{"formula": "HfMoAs", "sg": "P-62m", "case": "(10-10) surface, 6.1 Å film", "xc": "r²SCAN", "WF [eV]": 4.1}
{"formula": "TiIrGa", "sg": "P-62m", "xc": "r²SCAN", "ε″ (interband, 0.5 eV)": 7.9, "ε″ (interband, 0.75 eV)": 11, "ε″ (interband, 1 eV)": 15, "ε″ (interband, 1.25 eV)": 23, "ε″ (interband, 1.5 eV)": 24, "ε″ (interband, 2 eV)": 32}
{"formula": "Ag4 Cu1", "sg": "#139", "xc": "r2SCAN+SOC", "volume per atom [A^3/atom]": 16}
{"formula": "F8 Pd1 Ti1", "sg": "#5", "xc": "r2SCAN+rVV10", "volumetric mass density [g/cm^3]": 4.21, "decomposition energy (negative if stable) [meV atom⁻¹]": 10, "E_coh [eV per atom]": 4.16}
{"formula": "Au4 Hf1 Zn1", "sg": "#12", "xc": "r²SCAN", "formation enthalpy [eV per atom]": -0.4}
{"formula": "CaZn2Al4", "sg": "Cmmm", "xc": "r²SCAN", "Ca 3d partial density of states at the Fermi level per eV per Ca atom": 0.26, "Zn 3d partial density of states at the Fermi level per eV per Zn atom": 0.008, "Al 3p partial density of states at the Fermi level per eV per Al atom": 0.24}
{"formula": "Al4 Ba1 O7", "sg": "#62", "case": "holes in the valence band", "xc": "r2SCAN with spin–orbit coupling", "remark": "The holes are so heavy that they may hop rather than move in bands, which the calculation assumes", "thermopower at 900 K for a doping level of 1e+18 cm⁻³ [μV/K]": 854, "thermopower at 900 K for a doping level of 1e+19 cm⁻³ [μV/K]": 656, "thermopower at 900 K for a doping level of 1e+20 cm⁻³ [μV/K]": 457, "thermopower at 900 K for a doping level of 1e+21 cm⁻³ [μV/K]": 258}
{"formula": "SrO2(001)/NdSF(001) stack", "xc": "r2SCAN+rVV10 with HSE06 band edges", "remark": "4f levels left out", "VBO (SrO2 relative to NdSF) [eV]": 0.72, "CBO (SrO2 relative to NdSF) [eV]": 3.37}
{"formula": "NaGaSiO4", "sg": "I-4", "xc": "DFT-LDA", "formation enthalpy [eV per atom]": -2.6}
{"formula": "Bi2 Cu1 O6 Pt1", "sg": "#14", "xc": "HSE", "largest unsigned sphere-projected magnetic moment among copper sites [Bohr magnetons]": 0.72}
{"formula": "Ti2C", "sg": "Cmcm", "case": "on the lattice of Ti2O", "xc": "r²SCAN", "DOS within ~0.2 eV of E_F [states/eV per atom]": 0.538, "isotropically averaged Drude plasma energy [eV]": 3.819, "ρ_0λ averaged over transport directions [10⁻¹⁶ Ω m²]": 12.49}
{"formula": "filled skutterudite LaRu4As12", "sg": "#204", "xc": "r²SCAN", "volume per atom [A^3/atom]": 18}
{"formula": "F6 Mn1 Na1 Ru1", "sg": "#102", "xc": "r2SCANh", "net magnetic moment μ [Bohr magnetons per atom]": 0.0}
{"formula": "Au4 Ba2 Ga1 Si3", "sg": "#115", "xc": "r²SCAN", "optical dielectric constant (real part, 633 nm)": -4.0, "ε_2 at 633 nm": 14}
{"formula": "6H-silicon carbide", "sg": "#186", "case": "interstitial Li atom (Li_i)", "xc": "r2SCAN with HSE06 band edges", "trap level E_t − E_v (+/0) [eV]": 2.83, "trap depth E_c − E_t (+/0) [eV]": 0.08}
{"formula": "Co1 Ge1 Zn1", "sg": "#131", "xc": "r²SCAN", "ε″ (interband, 3 eV)": 12, "ε″ (interband, 5 eV)": 11}
{"formula": "CaNb2O6", "sg": "C2/m", "xc": "r²SCAN", "modulus of the niobium nuclear quadrupole coupling e²Qq/h [MHz]": 32.6, "highest NQR transition frequency for Nb [MHz]": 5.21}
{"formula": "Hf2 Nb1 Sb1", "sg": "#40", "xc": "LAK", "remark": "doubtful: it includes the strain energy of another functional's geometry", "formation enthalpy [eV per atom]": -0.2}
{"formula": "scandium carbonate", "sg": "#199", "case": "electron transport", "xc": "r2SCAN with spin–orbit coupling", "remark": "The electrons are so heavy that they may hop rather than move in bands, which the calculation assumes", "thermopower at 900 K for a doping level of 1e+18 cm⁻³ [μV/K]": -897, "thermopower at 900 K for a doping level of 1e+19 cm⁻³ [μV/K]": -698, "thermopower at 900 K for a doping level of 1e+20 cm⁻³ [μV/K]": -500, "thermopower at 900 K for a doping level of 1e+21 cm⁻³ [μV/K]": -301}
{"formula": "Br6 Cs1 Mg1 Ti1", "sg": "#5", "xc": "r2SCAN+U+rVV10", "calculated direct band gap [eV]": 1.73}
{"formula": "α-IrSn4", "case": "at 300 K", "xc": "r²SCAN", "cubic anharmonic force as a percentage of the harmonic force at classical thermal displacements": 18, "four-phonon scattering as a percentage of all scattering of heat-carrying phonons": 4, "Wigner coherence term as a percentage of total κ_L": 7}
{"formula": "Ag1 Hf2 Zn3", "sg": "#69", "xc": "r²SCAN", "light transmittance τ_v of a 10 nm layer [%]": 28, "hyperbolic window width [eV]": 0.00, "avg. Im ε_inter for λ from 800 to 2500 nm": 17}
{"formula": "Ni5RuGa6", "sg": "Cmmm", "xc": "r²SCAN", "electric field gradient (EFG) V_zz at ruthenium nuclei [×10²¹ V/m²]": -1.47, "η of the EFG at Ru": 0.72, "modulus of the ruthenium nuclear quadrupole coupling e²Qq/h [MHz]": 16.3, "highest NQR transition frequency for Ru [MHz]": 4.53}
{"formula": "B4 Hf1 Y1", "sg": "#191", "xc": "r²SCAN", "400–700 nm absorption cross section per volume of a sphere in water in the small-particle limit [μm²/μm³]": 11, "700–1350 nm absorption cross section per volume of a sphere in water in the small-particle limit [μm²/μm³]": 13}